First-principles data

Cs5SiBiAs2 (Pnma) was studied in r2SCAN, where its highest principal lattice thermal conductivity (LTC) at 300 K from an r2SCAN phonon BTE calculation equals 0.29 W/m·K.
Within r2SCAN+rVV10, PoSe2 (C2/m) is found to have a highest principal lattice thermal conductivity (LTC) at 300 K from an r2SCAN phonon BTE calculation of 3.65 W/m·K.